Calculated properties

Compound, Space group, System, Theory, Result
orthorhombic MnNiSi, -, -, r2SCAN, bulk modulus 157 GPa
Pt2AlSi, P21/m, -, r2SCAN, "lightness (L*) 76; CIELAB a* (+ red, − green) 2; CIELAB b* -2; CIELAB chroma C* 3"
SrPtAuAl2, P4/nmm, -, r2SCAN, C_abs/V of a small sphere in water (400–700 nm) 28 μm²/μm³; C_abs/V of a small sphere in water (700–1350 nm) 3.7 μm²/μm³
BiSbS2O6F2, Pm, -, SevenNet-0 (machine-learned potential), volume per atom 17.6 Å3/atom
V8Si9As7(001) surface, P4mm, slab: large, RPBE, E_ads(H) from RPBE -0.11 eV; E_ads(S) from RPBE -0.52 eV; difference in energy of adsorption (H minus S) at the GGA-RPBE level 0.42 eV
Tc2P(101) surface, Pnma, -, RPBE, "RPBE E_ads(N2, molecular) -0.48 eV"
SrCa2Al2As4, C2/m, -, PET-OMat-S (machine-learned potential), volume per atom 27.0 Å3/atom
Ti6AlGe3, Cmcm, -, r2SCAN, EFG Vzz (Al) -1.73 ×10²¹ V/m²; ηQ(Al) 0.45; magnitude of CQ(Al) 6.13 MHz; highest Al NQR frequency 1.77 MHz
LaOI/MoSi2N4 vdW heterojunction, -, -, r2SCAN+rVV10 with HSE06 band edges, band offset CBM(top layer) − CBM(bottom layer) 1.10 eV
TiPdPt6, P4/mmm, -, r2SCAN, avg. Bader vol. (Ti) 8.7 Å3; avg. Bader vol. (Pd) 13.7 Å3; avg. Bader vol. (Pt) 16.4 Å3
tavorite-type NaFe(SO4)F, -, -, r2SCAN+U, EFG Vzz (Na) 1.47 ×10²¹ V/m²; ηQ(Na) 0.82; magnitude of CQ(Na) 3.70 MHz; highest Na NQR frequency 2.05 MHz; EFG Vzz (Fe) 15.0 ×10²¹ V/m²; ηQ(Fe) 0.24
LuInF4, C2/c, -, r2SCAN, unit-cell edge length a 13.57 angstrom; b lattice parameter 5.442 angstrom; unit-cell edge length c 6.016 angstrom; D_calc 5.700 g/cm^3; mean distance to the closest neighbouring atom 2.176 angstrom; β (conventional cell) 106.5 deg